compound	symmetry	method	degree of spin polarisation at the Fermi energy [%]
Na5 Np1 Se6	C2/m	r²SCAN+rVV10	100
Al1 Cr1 O6 Rh1	P4$_2$nm	r2SCAN meta-GGA	100
Ba3 Mg2 Zn3	Cmcm	r2SCAN meta-GGA	2